LDA predicts that Ta3Nb2C5 (C2/m) has a volume of the unit cell (20 atoms) of 216.9 Å³ and a volume per atom of 10.85 Å³.

r2SCAN+U gives LiMn4O8 (Pm) a volume of the unit cell (13 atoms) of 129.6 Å³.

HSE06 predicts that černýite (CdCu2S4Sn) has a volume of the unit cell of 344.3 Å³, a number of atoms in the cell of 16 and a volume per atom of 21.52 Å³.

r2SCAN gives AlCl4Li (P21/c) a volume of the unit cell of 591.1 Å³, a number of atoms in the cell of 24 and a volume per atom of 24.63 Å³.